Simulation summary

According to GGA-PBEsol, Zr2TiN3 (P2/m, no. 10) has a conventional cell volume of 132.6 Å³ and a number of formula units Z of 2.
At the GGA-PBEsol level, CrCo2PdN (P4/mmm, no. 123) shows a conventional cell volume of 53.35 Å³ and a number of formula units Z of 1.
At the rev-vdW-DF2 level, PtS2F2 (C2/m, no. 12) shows a conventional cell volume (10 atoms) of 190.7 Å³.
At the PET-OMAD-S (machine-learned potential) level, Si5Ge6C (P3m1, no. 156) shows a conventional cell volume (Z = 1) of 236.3 Å³ and a volume per atom of 19.70 Å³.